| formula | symmetry | functional | remark | magnetic moment [μB/formula unit] |
|---|---|---|---|---|
| tetragonal Co-Pt-Pd compound Co₂PtPd | P4/nmm, No. 129 | MS1 | - | 4.33 |
| CuFe | R-3m | DFT-PBEsol | another spin order may be lower | 2.51 |
| rhombohedral mercury chromium aluminum oxide Hg₂CrAl₃O₈ | R3̄m, No. 166 | M06-SX | another spin order may be lower | 3.00 |
| monoclinic magnesium yttrium manganese sulfide Mg₂Y₂MnS₆ | C2/m, No. 12 | DFT-HSE06 | another spin order may be lower | 5.00 |
| orthorhombic manganese chromium oxide Mn₃CrO₄ | Cmmm, No. 65 | r²SCAN+U | - | 0.00 |
| tetragonal Mn-Co-Pd compound MnCo₂Pd | P4mm, No. 99 | AM05 | another spin order may be lower | 7.29 |
| ZnNi2Co2O8 | Imm2 | r²SCAN+U | - | 0.00 |
| triclinic lithium copper palladium chloride LiCuPd₂Cl₆ | P1̄, No. 2 | r²SCAN+rVV10 | - | 0.00 |
| orthorhombic yttrium germanide YGe₂ | Cmmm, No. 65 | DFT-r2SCAN | - | 0.00 |
| tetragonal Ni-Ga compound NiGa₂ | I4/mmm, No. 139 | r²SCAN+rVV10 | - | 0.00 |
| orthorhombic scandium indium telluride ScInTe₃ | Fddd, No. 70 | DFT-r2SCAN | - | 0.00 |
| cubic lanthanum aluminum chromium oxide La₆AlCrO₂ | Fm3̄m, No. 225 | DFT-r2SCAN | doubtful: two programs disagree under PBEsol; another spin order may be lower | 3.95 |